First-principles data

When BaHfCl6 [R-3] is calculated with r2SCAN, the density ρ is 3.57 g/cc, the decomposition energy (negative if stable) is 38 meV atom⁻¹ and the cohesive energy (E_coh) is 4.44 eV per atom. When RhTl2F5 [P4/mmm, tetragonal] is calculated with r2SCAN, the density ρ is 6.62 g/cc, the decomposition energy (negative if stable) is 38 meV atom⁻¹ and the cohesive energy (E_coh) is 3.63 eV per atom. We ran PBE on ReMoB [P4/mbm, tetragonal] and found that its density ρ is 13.59 g/cc, its decomposition energy (negative if stable) is 53 meV atom⁻¹, its cohesive energy (E_coh) is 7.09 eV per atom and its total density of states (TDOS) at EF is 0.58 per eV per atom. We ran r2SCAN on PdPt4PbGe [P4/mmm] and found that its density ρ is 16.49 g/cc, its decomposition energy (negative if stable) is -12 meV atom⁻¹, its cohesive energy (E_coh) is 5.10 eV per atom and its total density of states (TDOS) at EF is 0.15 per eV per atom.